r2SCAN+U predicts that Ac3NiGa2O9 (actinium nickel gallium oxide) [P-3m1, trigonal] has a distance to the convex hull of 20 meV per atom, a total density of states (TDOS) at EF of 0.08 per eV per atom, a Sommerfeld constant without mass enhancement of 2.7 mJ/(mol K²), a density of 9.30 g/cc and a formation energy per atom including spin-orbit coupling of -2.836 eV/atom.
r2SCAN gives Lu2SSe2 [Immm, orthorhombic] a wavenumber of the lowest-lying optical phonon at the Brillouin zone centre (negative if imaginary) of 78.58 cm⁻¹, a direction-averaged CLTE at 300 K of 9.749 10⁻⁶/K, a Grüneisen parameter at 300 K of 0.950, a molar heat capacity at constant pressure and 300 K of 120.00 J/(mol K) and a third-law entropy at 298.15 K of 189.30 J/(mol K).
r2SCAN gives Rb3CdF6 (rubidium cadmium fluoride) [P2_1/c, monoclinic] a distance to the convex hull of 28 meV per atom, a cohesion energy of 3.38 eV/atom, a total density of states (TDOS) at EF of 0.83 per eV per atom, a Sommerfeld constant without mass enhancement of 19.6 mJ/(mol K²) and a density of 3.99 g/cc.
a learned potential, harmonic, on a structure that the potential relaxed and DFT didn't predicts that AuAlSiO4 [R3c, rhombohedral] has a first phononic band gap edge ratio from a machine-learned interatomic potential (upper/lower, 1 when there is no gap) of 1.24, a zero-point energy from a machine-learned potential of 84.5 meV per atom and a MLIP vibrational entropy S_vib at 298 K of 143.5 J/(mol K).
r2SCAN predicts that the Ti-Co-Cu-Ga compound TiCoCuGa [F-43m, cubic] has a distance to the convex hull of 61 meV per atom, a cohesion energy of 4.37 eV/atom, a total density of states (TDOS) at EF of 0.39 per eV per atom, a Sommerfeld constant without mass enhancement of 3.68 mJ/(mol K²) and a density of 7.73 g/cc.
r2SCAN predicts that SrY(BO3)2 [R-3, rhombohedral] has a distance to the convex hull of 117 meV per atom, a cohesion energy of 6.47 eV/atom, a total density of states (TDOS) at EF of 0.56 per eV per atom, a Sommerfeld constant without mass enhancement of 13.1 mJ/(mol K²) and a density of 3.67 g/cc.
r2SCAN gives the V-Ni compound VNi7 [P-6m2, hexagonal] a distance to the convex hull of 69 meV per atom, a cohesion energy of 4.70 eV/atom, a total density of states (TDOS) at EF of 1.31 per eV per atom, a Sommerfeld constant without mass enhancement of 24.72 mJ/(mol K²) and a density of 8.99 g/cc.
r2SCAN predicts that the Ba-Ca-Ir compound Ba2Ca6Ir [Fm-3m, cubic] has a distance to the convex hull of 19 meV per atom, a cohesion energy of 2.77 eV/atom, a total density of states (TDOS) at EF of 0.77 per eV per atom, a Sommerfeld constant without mass enhancement of 16.29 mJ/(mol K²), a density of 3.01 g/cc and a formation energy per atom including spin-orbit coupling of -0.127 eV/atom.